Computed values

| formula | space group | functional | formation energy [eV/atom] |
|---|---|---|---|
| NiPd6Zn | P4/mmm | DFT-r2SCAN | -0.15 |
| Mo2ZnSi2 | P4/mbm | DFT-r2SCAN | -0.23 |